{"compound": "TaVCN", "space_group": "Pmm2", "method": "MACE-MPA-0 (machine-learned potential)", "unit cell volume [Å³]": 81.04, "number of formula units Z": 2, "volume per atom [Å³]": 10.13}